Calculated properties

With r²SCAN, we obtain for Ba3SrCuO5 [Cmcm, No. 63] a volume of the conventional unit cell of 744.4 Å³, a number of atoms in the cell of 40 and a volume per atom of 18.61 Å³.